Calculations on P at the Si position (P_Si) (site 8 of 8) in CGe3Si4 [Pmm2] (12.5% P) with GFN1-xTB (tight binding) yield a density of states within about 0.4 eV of the Fermi energy of 0.146 states/eV per atom.
With HSE, we obtain for GaGe2LaMg [P3m1] a computed band gap of 0.00 eV.
Calculations on Pt5SbY [P4/mmm] with r²SCAN yield an unscreened plasma frequency of 2.77 eV, a Fermi-surface rms average of v_F of 6.14 ×10⁵ m/s, a ρλ of 44.0 ×10⁻¹⁶ Ω m², a minimum plasma frequency of 2.50 eV, a plasma frequency along the direction where it is highest of 3.25 eV and a figure of merit ρλ along the optimal transport axis of 33.8 ×10⁻¹⁶ Ω m².
With r2SCAN+rVV10, we obtain for Ag2HgSe4Sn [Pmn2_1] an E_form of -0.26 eV per atom.
With r²SCAN, we obtain for CsTaF6 [Fm-3m] a frequency of the lowest Γ-point optical mode (negative values denote imaginary frequencies) of 13.24 cm⁻¹, an average high-frequency dielectric constant of 1.653, a static refractive index n(0) averaged over directions of 1.286 and a birefringence (n_e − n_o) of 0.000.
Calculations on As7Ga3InSb3 [R3m] with r²SCAN (remark: doubtful: it relaxed to a cell whose proportions differ from the given one's by over 8%) yield a density of states within about 0.4 eV of the Fermi energy of 0.221 states/eV per atom.
Calculations on F8K2LuY [P4/mmm] with GGA-PBEsol yield a crystallographic density D_x of 4.649 g/cm³, a nearest-neighbor distance averaged over all atoms of 2.329 Å, a length of lattice vector a of 3.789 Å, a cell parameter along the c axis of 24.58 Å and a mean distance d_avg of the 8 nearest atoms from the Y site of 2.274 Å.
With r²SCAN, we obtain for Cu4MgMn [F-43m] a Mn-3d N(E_F) per eV per Mn atom of 0.45 and a Cu-3d N(E_F) per eV per Cu atom of 0.11.
Calculations on HgAl3GaSb4Te [Pm] with r²SCAN yield a computed band gap of 0.83 eV.
Calculations on an In-on-Al antisite (In_Al) in ordered In0.75Al0.25As [P-43m] (in the growth that favours it most) with r2SCAN+rVV10 with HSE06 band edges yield a defect formation energy at mid-gap of -0.04 eV.
Calculations on SrZn5 [P6/mmm] with LDA yield a computed band gap of 0.00 eV.
With r²SCAN, we obtain for B3Cd4GdO10 [Cm] an E_form of -2.23 eV per atom.
Calculations on p-type conduction in Al3Ge2O14SbSr3 [P321] with r2SCAN + spin-orbit coupling (remark: The holes are so heavy that they may hop rather than move in bands, which the calculation assumes) yield a thermopower S with 1e+18 carriers/cm³ at 900 K of 843 μV K⁻¹, a thermopower S with 1e+19 carriers/cm³ at 900 K of 645 μV K⁻¹, a thermopower S with 1e+20 carriers/cm³ at 900 K of 446 μV K⁻¹ and a thermopower S with 1e+21 carriers/cm³ at 900 K of 248 μV K⁻¹.
With r²SCAN, we obtain for MnNbRh2 [P4/mmm] a nearest-neighbour Mn–Rh distance of 2.71 Å and a nearest-neighbour Nb–Rh distance of 2.71 Å.
Calculations on Bi2LiNaSe4 [P2/m] with r²SCAN yield an E_form of -0.83 eV per atom.
Calculations on Br8CaCeLi2 [P-1] with r2SCAN+rVV10 yield a Ce 5d orbital occupancy per atom of 2.0, a Ce 4f orbital occupancy per atom of 1.0, a barycentre of the filled part of the Ce 4f band referenced to the valence band edge E_v of -0.88 eV, a Br 4p orbital occupancy per atom of 5.5 and a barycentre of the filled part of the Br 4p band referenced to the valence band edge E_v of -1.26 eV.